{"compound": "CePt5Sb", "space_group": "P-1", "method": "r²SCAN", "mean Bader basin volume V_Bader of Ce [Å^3]": 18.6, "mean Bader basin volume V_Bader of Pt [Å^3]": 18.8, "mean Bader basin volume V_Bader of Sb [Å^3]": 17.4}
{"compound": "Rh5GaAl2", "space_group": "Pbam", "method": "r²SCAN", "remark": "metallic, and in good metals electrons carry most of the heat", "B/G": 2.20, "longitudinal sound velocity [km s⁻¹]": 6.04, "transverse wave speed c_T [km s⁻¹]": 3.21, "mean acoustic wave velocity [km s⁻¹]": 3.59, "θ_D [K]": 448, "minimum lattice thermal conductivity κ_min [W/m·K]": 1.2}
{"compound": "Ba6Te2S3Se", "space_group": "C2", "method": "r²SCAN", "D_calc [g/cm^3]": 4.654, "average nearest-neighbor distance [Å]": 3.236, "lattice parameter a [Å]": 8.191, "unit-cell parameter b [Å]": 14.20, "length of lattice vector c [Å]": 8.149, "lattice angle β of the conventional cell [degrees]": 109.2}
{"compound": "Ba2Au6SiBi", "space_group": "R-3m", "method": "r²SCAN", "unscreened plasma energy of the conduction electrons [eV]": 3.20, "lowest unscreened intraband plasma energy over electric-field directions [eV]": 2.58, "lowest bulk plasmon energy [eV]": 10.13, "localized surface plasmon resonance quality factor −ε_1/ε_2 at 633 nm": 0.24, "solar absorptance of an opaque sample [%]": 43, "T_lum (film thickness 10 nm) [%]": 27}
{"compound": "Co3CuAl4", "space_group": "P4/mmm", "method": "r²SCAN", "normalized volume derivative of the magnetic moment, (V/M)(dM/dV)": 3.49, "bulk modulus under hydrostatic loading [GPa]": 163}
{"compound": "tetragonal perovskite BaTiO3", "method": "GW (G0W0 from r2SCAN)", "computed band gap [eV]": 3.5, "experiment": "band gap = 3.3 eV (tetragonal)"}
{"compound": "C17H14ClFN2O", "space_group": "P-1", "method": "r2SCAN+rVV10", "nearest-neighbour bond length d(C–H) [Å]": 1.08, "nearest-neighbour bond length d(C–O) [Å]": 1.23, "nearest-neighbour bond length d(C–N) [Å]": 1.29, "nearest-neighbour bond length d(C–F) [Å]": 1.35, "distance between nearest carbon atoms [Å]": 1.38, "nearest-neighbour bond length d(C–Cl) [Å]": 1.74}
{"compound": "amorphous HfO2–crystalline IrPt interface, interfacial oxygen 7 nm⁻²", "method": "r2SCAN with HSE06 band edges", "remark": "a learned potential made the glass; doubtful", "barrier height Φ_Bp [eV]": 1.705}
{"compound": "ScN(100) deposited on ScVO4(110)", "method": "r2SCAN+rVV10", "work of separation (WoS) [J/m²]": 1.12, "shortest nearest-neighbour distance across the interface [Å]": 1.75, "interface dipole Δ [eV]": -1.12}
{"compound": "Co", "space_group": "Fm-3m", "method": "r²SCAN", "magnetic moment per atom [μ_B/atom]": 1.8, "experiment": "saturation moment per atom = 1.7 μB (fcc, bulk phase value)"}
{"compound": "HgBeSe2", "space_group": "I-42d", "system": "temperature: 600, bands: hse06, carriers: holes, doping: 19", "method": "AMSET without the carriers' screening of phonons (r2SCAN's bands fitted to HSE06's, without spin-orbit coupling)", "p-type carrier mobility at 600 K computed with AMSET [cm² V⁻¹ s⁻¹]": 7, "AMSET-calculated p-type mobility at 600 K along the axis with the second-highest mobility [cm² V⁻¹ s⁻¹]": 7, "relative contribution of polar optical phonons to hole scattering in the pure crystal at 600 K [%]": 97, "intrinsic hole–polar-phonon scattering rate at 600 K [per ps]": 291.6, "hole mobility at p = 10¹⁹ cm⁻³ and 600 K (AMSET) [cm² V⁻¹ s⁻¹]": 7, "AMSET electrical conductivity at 600 K for a hole concentration of 10¹⁹ cm⁻³ [S/cm]": 11}
{"compound": "BaCuSnSb", "space_group": "Cmcm", "method": "r2SCAN+rVV10", "magnitude of C_Q(Sb) [MHz]": 444, "highest zero-field quadrupole resonance frequency of the Sb nuclei [MHz]": 118}
{"compound": "RhAt3", "space_group": "C2/m", "method": "r2SCAN+rVV10", "heat of formation [eV atom⁻¹]": -0.2}
{"compound": "Sn2Ge2STe3", "space_group": "R3m", "method": "r²SCAN", "heat of formation [eV atom⁻¹]": -0.2}
{"compound": "Sc3S", "space_group": "Cmcm", "method": "r²SCAN", "G [GPa]": 49.9, "E-modulus [GPa]": 122, "Poisson's ratio": 0.23, "D_calc [g/cm^3]": 3.47, "bulk modulus under hydrostatic loading [GPa]": 73.5, "universal anisotropy index A^U": 0.55}
{"compound": "Na2AsH", "space_group": "I4mm", "method": "mTASK", "direction-averaged hole mass m_h (harmonic mean) [m0]": 0.957}
{"compound": "Pd-for-Ti substitution at the TiSi/Si interface, TiSi(010) ∥ Si(110)", "system": "0.8×10¹⁴ cm⁻²", "method": "r²SCAN", "remark": "another sort of site lies lower; a nearly equal site gives another shift; the contact is strongly strained; an idealized interface; this method failed its lab check", "energy to transfer the dopant from the TiSi interior to the interface [eV]": -0.80}
{"compound": "WNi7", "space_group": "P-6m2", "system": "uniaxial strain ε = -3% along [1-100]", "method": "EAM (force field)", "volume per atom [Å^3/atom]": 12}
{"compound": "Lu2Si2Se7", "space_group": "C2/m", "method": "PBEsol", "G_H [GPa]": 20.40, "Young's modulus (Voigt–Reuss–Hill average) [GPa]": 53.31, "isotropic Poisson ratio (VRH)": 0.306, "polycrystalline P-wave velocity [km s⁻¹]": 3.680, "polycrystalline transverse sound velocity [km s⁻¹]": 1.944}
{"compound": "C13H9BrOS", "space_group": "P2_1", "method": "r2SCAN+rVV10", "heat of formation [eV atom⁻¹]": 0.0}
{"compound": "Ca3Sn2PbTe6", "space_group": "C2/m", "method": "LDA", "electron effective mass [m0]": 0.09}
{"compound": "(001) ZrTaN3 surface", "space_group": "Pnma", "system": "12.0 Å thin film", "method": "HISS+SOC", "CBM depth below vacuum [eV]": 4.6}
{"compound": "Na2CaNpF8", "space_group": "I-4m2", "method": "r2SCAN+U", "mean Bader basin volume V_Bader of Na [Å^3]": 8.1, "mean Bader basin volume V_Bader of Ca [Å^3]": 11.4, "mean Bader basin volume V_Bader of Np [Å^3]": 15.5, "mean Bader basin volume V_Bader of F [Å^3]": 14.7}
{"compound": "ilmenite-type LiAsO3", "space_group": "R-3", "system": "temperature: 300 K", "method": "r²SCAN", "median v_g (heat carriers, highest-κ direction) [km s⁻¹]": 3.9, "median phonon lifetime (heat-carrying modes, κ_max direction) [ps]": 11}